Computed values

## barium zinc orthosilicate (BaZnSiO4) in P63, hexagonal
r²SCAN results
me*: 0.46 mₑ

## RaWF6 in C2/m, monoclinic
r2SCAN+U shifted to the HSE06 gap results
n∞: 1.61
electronic dielectric constant: 2.61
n at 589 nm: 1.63
long-wavelength Δn: 0.046
refractive-index anisotropy at 589 nm: 0.050
photon energy hν at the 1 per micron onset of direct absorption: 5.70 eV

## MgZr6Bi2 in P31m, trigonal, neutral bismuth vacancy (V(Bi)), 27-atom host supercell, chemical potentials taken from the elemental phases
GGA-PBEsol results
formation energy E_f: 3.4 eV

## Cd6GeO8 in Fm-3m, cubic
r²SCAN results
calculated density: 7.31 g cm⁻³
formation energy ΔEcp relative to the most competing phases: 22 meV per atom
crystal binding energy relative to isolated atoms: 3.58 eV/atom

## Cd5TeS4 in I-4m2, tetragonal
r2SCAN + spin-orbit coupling results
remark: The undoped crystal's own electrons and holes change the coefficient by 10 μV/K or more up to 10¹⁸ per cm³ at 900 K, and the second set's often at heavier doping and lower temperature too. Those values hang on the gap, and on giving electrons and holes the same relaxation time. r2SCAN usually makes a gap too narrow. HSE06 gives these bands a gap of 1.21 eV
undoped electrical conductivity over relaxation time at 600 K: 0.0019 ×10¹⁸ per Ω m s
undoped electrical conductivity over relaxation time at 900 K: 0.048 ×10¹⁸ per Ω m s

## Sc4Bi2SbTe in P2/m, monoclinic
r2SCAN+rVV10 results
Sc 3d projected DOS at the Fermi level (states/eV per Sc atom): 0.51
Bi 6s projected DOS at the Fermi level (states/eV per Bi atom): 0.002
Bi 6p projected DOS at the Fermi level (states/eV per Bi atom): 0.070
Sb 5s projected DOS at the Fermi level (states/eV per Sb atom): 0.002
Sb 5p projected DOS at the Fermi level (states/eV per Sb atom): 0.058
Te 5s projected DOS at the Fermi level (states/eV per Te atom): 0.003

## Mn3Ni in P63/mmc, hexagonal
r²SCAN results
bulk elastic modulus: 114 GPa

## ZrPtS3Te in P3m1, trigonal, (0001)-plane biaxial strain: +1%, cell clamped out of plane
r2SCAN+D3(BJ) results
lowest Γ-point phonon frequency excluding acoustic modes (imaginary reported as negative): 26.76 cm^-1

## C12H20N2NiO12 in P-1, triclinic
r2SCAN+U+rVV10 results
formation energy from the elements: -0.7 eV/atom

## Li2CoGeS4 in Pc
r²SCAN results
mean onsite force constant of the lithium atoms: 46 N/m
mean onsite force constant of the cobalt atoms: 145 N/m
mean onsite force constant of the germanium atoms: 258 N/m
mean onsite force constant of the sulfur atoms: 139 N/m

## Sm3CuSiS7 in P63, hexagonal
r²SCAN results
mean Bader effective charge QB of Sm: 1.97 e
mean Bader effective charge QB of Cu: 0.39 e
mean Bader effective charge QB of Si: 2.72 e
mean Bader effective charge QB of S: -1.29 e

## K2ZnCl4 in Pnma
r2SCAN+rVV10 results
EFG tensor eigenvalue Vzz for Zn: -1.49 ×10²¹ V/m²
EFG asymmetry (Zn): 0.58
Zn NQCC (absolute value): 4.41 MHz
position of the highest-frequency peak in the zinc NQR spectrum: 1.25 MHz

## Mg2ZrRh4Ga in P4/mmm, tetragonal
r²SCAN results
EFG tensor eigenvalue Vzz for Ga: 0.42 ×10²¹ V/m²
EFG asymmetry (Ga): 0.00
Ga NQCC (absolute value): 1.75 MHz
position of the highest-frequency peak in the gallium NQR spectrum: 0.875 MHz

## BaCaF2 in R-3m, -0.8% uniaxial strain along [11-20]
GGA-PBEsol results
lowest Γ-point phonon frequency excluding acoustic modes (imaginary reported as negative): 105.8 cm^-1

## YFeGe in P4/nmm
MS0 results
computed VBM–CBM gap: 0.0 eV

## Ca5Ga2Sb6 in Pbam, orthorhombic, electron transport
r2SCAN + spin-orbit coupling results
remark: The undoped crystal's own electrons and holes change the coefficient by 10 μV/K or more up to 10¹⁹ per cm³ at 300 K, up to 10²⁰ at 600 K and up to 10²⁰ at 900 K, and the second set's often at heavier doping and lower temperature too. Those values hang on the gap, and on giving electrons and holes the same relaxation time. r2SCAN usually makes a gap too narrow. HSE06 gives these bands a gap of 0.30 eV
S at carrier concentration 1e+18 cm⁻³ and T = 300 K: -85 μV K⁻¹
S at carrier concentration 1e+19 cm⁻³ and T = 300 K: -224 μV K⁻¹
S at carrier concentration 1e+20 cm⁻³ and T = 300 K: -102 μV K⁻¹
S at carrier concentration 1e+21 cm⁻³ and T = 300 K: -3 μV K⁻¹

## Ba2Cu5Zn12 in R-3m, rhombohedral
r²SCAN results
interband part of Im ε(ω) at a photon energy of 0.5 eV: 115
interband part of Im ε(ω) at a photon energy of 0.75 eV: 95
interband part of Im ε(ω) at a photon energy of 1 eV: 66
interband part of Im ε(ω) at a photon energy of 1.25 eV: 40
interband part of Im ε(ω) at a photon energy of 1.5 eV: 26
interband part of Im ε(ω) at a photon energy of 2 eV: 22

## Ca2MgAu2Ga3 in Cm, monoclinic
r²SCAN results
color coordinate L*: 79
a*: 1
b* (CIELAB color): -2
CIELAB chroma: 3

## AcBrCl2 in Pm, monoclinic
HSE results
computed lowest direct bandgap: 5.80 eV
computed Eg^SOC: 5.65 eV
computed direct band gap with SOC: 5.65 eV

## Au(001) on AlN(11−20) (wurtzite structure)
r2SCAN+rVV10 results
remark: this method failed its lab check
work of separation W_sep: 1.45 J m-2
work of adhesion (capped at twice the metal surface energy): 1.45 J m-2
Young contact angle θY: 88 °

## SnCSi in Imm2, -1.2% biaxial strain in the (001) plane
r²SCAN results
remark: without LO-TO splitting
highest Γ-point phonon frequency: 625 cm^-1

## Ti3AuN in Pm-3m, cubic
r²SCAN results
logarithmic volume derivative of the magnetic moment: 0.68
B: 194 GPa

## Sb4S3SeTe2 in R3m, rhombohedral
PBEsol+D3(BJ) results
remark: doubtful: it includes the strain energy of another functional's geometry
formation energy from the elements: -0.2 eV/atom

## YInGa2 in P4/mmm, tetragonal
r²SCAN results
Ga 4s orbital occupancy per atom: 1.2
occupied Ga 4s band centre relative to EF: -5.98 eV
Ga 4p orbital occupancy per atom: 2.0
occupied Ga 4p band centre relative to EF: -3.01 eV